r2SCAN+rVV10 gives FrK2Ag3Sb2 (space group #166) an electric field gradient (EFG) V_zz at francium nuclei of -4.13 ×10²¹ V/m², an asymmetry parameter of the electric field gradient at Fr of 0.00, an electric field gradient (EFG) V_zz at potassium nuclei of 1.36 ×10²¹ V/m², an asymmetry parameter of the electric field gradient at K of 0.00, a magnitude of the K quadrupole coupling constant of 1.98 MHz and a highest pure quadrupole resonance frequency of potassium of 0.990 MHz.

r2SCAN+rVV10 gives Li2RuBr6 (space group #162) an electric field gradient (EFG) V_zz at lithium nuclei of 0.00 ×10²¹ V/m², an electric field gradient (EFG) V_zz at ruthenium nuclei of 20.0 ×10²¹ V/m², an asymmetry parameter of the electric field gradient at Ru of 0.02, a magnitude of the Ru quadrupole coupling constant of 223 MHz, a highest pure quadrupole resonance frequency of ruthenium of 66.8 MHz and an electric field gradient (EFG) V_zz at bromine nuclei of 35.4 ×10²¹ V/m².

DFT-r2SCAN gives SrFe2OS2 (space group Pmmn) an electric field gradient (EFG) V_zz at oxygen nuclei of 3.28 ×10²¹ V/m², an asymmetry parameter of the electric field gradient at O of 0.72, a magnitude of the O quadrupole coupling constant of 2.03 MHz, a highest pure quadrupole resonance frequency of oxygen of 0.563 MHz, an electric field gradient (EFG) V_zz at sulfur nuclei of -3.43 ×10²¹ V/m² and an asymmetry parameter of the electric field gradient at S of 0.59.

DFT-r2SCAN predicts that HfPd (space group Cmcm) has an electric field gradient (EFG) V_zz at hafnium nuclei of 3.99 ×10²¹ V/m², an asymmetry parameter of the electric field gradient at Hf of 0.56, a magnitude of the Hf quadrupole coupling constant of 325 MHz, a highest pure quadrupole resonance frequency of hafnium of 67.4 MHz, an electric field gradient (EFG) V_zz at palladium nuclei of 10.5 ×10²¹ V/m² and an asymmetry parameter of the electric field gradient at Pd of 0.28.

DFT-r2SCAN gives Hf3Ni2CuAl3 (space group P-62m) an electric field gradient (EFG) V_zz at aluminum nuclei of -1.04 ×10²¹ V/m², an asymmetry parameter of the electric field gradient at Al of 0.93, a magnitude of the Al quadrupole coupling constant of 3.68 MHz and a highest pure quadrupole resonance frequency of aluminum of 0.983 MHz.

r2SCAN+rVV10 gives La8SbP3Te4 (space group #166) an electric field gradient (EFG) V_zz at antimony nuclei of 1.83 ×10²¹ V/m², an asymmetry parameter of the electric field gradient at Sb of 0.00, a magnitude of the Sb quadrupole coupling constant of 24.0 MHz, a highest pure quadrupole resonance frequency of antimony of 7.21 MHz, an electric field gradient (EFG) V_zz at phosphorus nuclei of 0.38 ×10²¹ V/m² and an asymmetry parameter of the electric field gradient at P of 0.26.

DFT-r2SCAN gives Li4SnGeO6 (space group #5) an electric field gradient (EFG) V_zz at tin nuclei of 4.35 ×10²¹ V/m², an asymmetry parameter of the electric field gradient at Sn of 0.16, an electric field gradient (EFG) V_zz at germanium nuclei of -0.75 ×10²¹ V/m², an asymmetry parameter of the electric field gradient at Ge of 0.93, a magnitude of the Ge quadrupole coupling constant of 3.57 MHz and a highest pure quadrupole resonance frequency of germanium of 0.550 MHz.

DFT-r2SCAN predicts that Mg5NiAg (space group #123) has an electric field gradient (EFG) V_zz at nickel nuclei of 0.97 ×10²¹ V/m², an asymmetry parameter of the electric field gradient at Ni of 0.00, a magnitude of the Ni quadrupole coupling constant of 3.78 MHz and a highest pure quadrupole resonance frequency of nickel of 1.89 MHz.

r2SCAN+U gives MgFeRhO4 (space group #91) an electric field gradient (EFG) V_zz at rhodium nuclei of -0.80 ×10²¹ V/m² and an asymmetry parameter of the electric field gradient at Rh of 0.17.

r2SCAN+rVV10 predicts that C13H13BrO4S (space group #2) has an electric field gradient (EFG) V_zz at sulfur nuclei of -20.2 ×10²¹ V/m², an asymmetry parameter of the electric field gradient at S of 0.25, a magnitude of the S quadrupole coupling constant of 33.9 MHz, a highest pure quadrupole resonance frequency of sulfur of 17.1 MHz, an electric field gradient (EFG) V_zz at bromine nuclei of 73.1 ×10²¹ V/m² and an asymmetry parameter of the electric field gradient at Br of 0.06.

DFT-r2SCAN predicts that BaRu3O12 (space group R3c) has an electric field gradient (EFG) V_zz at barium nuclei of -7.14 ×10²¹ V/m², an asymmetry parameter of the electric field gradient at Ba of 0.00, a magnitude of the Ba quadrupole coupling constant of 40.8 MHz, a highest pure quadrupole resonance frequency of barium of 20.4 MHz, an electric field gradient (EFG) V_zz at ruthenium nuclei of -10.3 ×10²¹ V/m² and an asymmetry parameter of the electric field gradient at Ru of 0.47.

DFT-r2SCAN predicts that Ba4AgTa3O12 (space group Im-3m) has an electric field gradient (EFG) V_zz at silver nuclei of 0.00 ×10²¹ V/m², an electric field gradient (EFG) V_zz at barium nuclei of -0.49 ×10²¹ V/m², an asymmetry parameter of the electric field gradient at Ba of 0.00, a magnitude of the Ba quadrupole coupling constant of 2.77 MHz, a highest pure quadrupole resonance frequency of barium of 1.39 MHz and an electric field gradient (EFG) V_zz at tantalum nuclei of -81.1 ×10²¹ V/m².

DFT-r2SCAN predicts that ScAg2Sn (space group #59) has an electric field gradient (EFG) V_zz at tin nuclei of 14.1 ×10²¹ V/m² and an asymmetry parameter of the electric field gradient at Sn of 0.76.

r2SCAN+U gives CoGeRuO6 (space group #163) an electric field gradient (EFG) V_zz at cobalt nuclei of 9.38 ×10²¹ V/m², an asymmetry parameter of the electric field gradient at Co of 0.00, a magnitude of the Co quadrupole coupling constant of 95.3 MHz, a highest pure quadrupole resonance frequency of cobalt of 20.4 MHz, an electric field gradient (EFG) V_zz at germanium nuclei of 1.34 ×10²¹ V/m² and an asymmetry parameter of the electric field gradient at Ge of 0.00.

DFT-r2SCAN predicts that BaIrSi (space group Cmce) has an electric field gradient (EFG) V_zz at barium nuclei of -9.96 ×10²¹ V/m², an asymmetry parameter of the electric field gradient at Ba of 0.27, a magnitude of the Ba quadrupole coupling constant of 56.8 MHz, a highest pure quadrupole resonance frequency of barium of 28.8 MHz and an asymmetry parameter of the electric field gradient at Si of 0.98.

DFT-r2SCAN gives AuCr2HS4 (space group #187) an electric field gradient (EFG) V_zz at chromium nuclei of 1.33 ×10²¹ V/m², an asymmetry parameter of the electric field gradient at Cr of 0.00, a magnitude of the Cr quadrupole coupling constant of 4.83 MHz, a highest pure quadrupole resonance frequency of chromium of 2.42 MHz, an electric field gradient (EFG) V_zz at hydrogen nuclei of 0.41 ×10²¹ V/m² and an asymmetry parameter of the electric field gradient at H of 0.00.

r2SCAN+rVV10 gives Y8NiTe4Se3 (space group #166) an electric field gradient (EFG) V_zz at nickel nuclei of -0.92 ×10²¹ V/m², an asymmetry parameter of the electric field gradient at Ni of 0.00, a magnitude of the Ni quadrupole coupling constant of 3.59 MHz, a highest pure quadrupole resonance frequency of nickel of 1.80 MHz, an electric field gradient (EFG) V_zz at selenium nuclei of 3.08 ×10²¹ V/m² and an asymmetry parameter of the electric field gradient at Se of 0.02.

DFT-r2SCAN gives Sr2AgAu (space group #38) an electric field gradient (EFG) V_zz at silver nuclei of 5.72 ×10²¹ V/m² and an asymmetry parameter of the electric field gradient at Ag of 0.81.

DFT-r2SCAN gives rhombohedral Cr2Se3 (space group R-3) an electric field gradient (EFG) V_zz at selenium nuclei of 7.45 ×10²¹ V/m² and an asymmetry parameter of the electric field gradient at Se of 0.19.

DFT-r2SCAN gives SrLa4Pd4 (space group #87) an electric field gradient (EFG) V_zz at strontium nuclei of 7.65 ×10²¹ V/m², an asymmetry parameter of the electric field gradient at Sr of 0.00, a magnitude of the Sr quadrupole coupling constant of 56.4 MHz, a highest pure quadrupole resonance frequency of strontium of 9.40 MHz, an electric field gradient (EFG) V_zz at lanthanum nuclei of 4.43 ×10²¹ V/m² and an asymmetry parameter of the electric field gradient at La of 0.01.

DFT-r2SCAN gives Au4GaGe (space group #123) an electric field gradient (EFG) V_zz at gallium nuclei of -0.24 ×10²¹ V/m², an asymmetry parameter of the electric field gradient at Ga of 0.00, a magnitude of the Ga quadrupole coupling constant of 1.01 MHz, a highest pure quadrupole resonance frequency of gallium of 0.506 MHz, an electric field gradient (EFG) V_zz at germanium nuclei of 0.42 ×10²¹ V/m² and an asymmetry parameter of the electric field gradient at Ge of 0.00.

DFT-r2SCAN gives Sc4GeSe2S (space group P2/m) an electric field gradient (EFG) V_zz at germanium nuclei of -0.51 ×10²¹ V/m², an asymmetry parameter of the electric field gradient at Ge of 0.51, a magnitude of the Ge quadrupole coupling constant of 2.44 MHz, a highest pure quadrupole resonance frequency of germanium of 0.397 MHz, an electric field gradient (EFG) V_zz at sulfur nuclei of -0.70 ×10²¹ V/m² and an asymmetry parameter of the electric field gradient at S of 0.18.

DFT-r2SCAN predicts that YbPb3 (space group #221) has an electric field gradient (EFG) V_zz at ytterbium nuclei of 0.00 ×10²¹ V/m², an electric field gradient (EFG) V_zz at lead nuclei of 30.1 ×10²¹ V/m² and an asymmetry parameter of the electric field gradient at Pb of 0.00.

DFT-r2SCAN gives LaNi2Cu (space group #160) an electric field gradient (EFG) V_zz at lanthanum nuclei of -11.9 ×10²¹ V/m², an asymmetry parameter of the electric field gradient at La of 0.00, a magnitude of the La quadrupole coupling constant of 59.2 MHz, a highest pure quadrupole resonance frequency of lanthanum of 12.7 MHz, an electric field gradient (EFG) V_zz at copper nuclei of 8.41 ×10²¹ V/m² and an asymmetry parameter of the electric field gradient at Cu of 0.00.